DFT results

With r2SCAN+rVV10, we obtain for Mg2RuSi2 (C2/m) a unit cell volume (Z = 4) of 334.2 Å³. With r2SCAN, we obtain for NaCeRhH6 (F-43m, #216) a cell volume (36 atoms) of 383.4 Å³. Calculations on GaSb (R-3m, #166) with PBEsol yield a unit-cell volume (hexagonal axes) of 345.2 Å³ and a number of atoms in the cell of 12. Calculations on HgZnBiI (Pmma, #51) with HSE06+D3 yield a unit cell volume of 509.6 Å³, a number of formula units Z of 4 and a volume per atom of 31.85 Å³.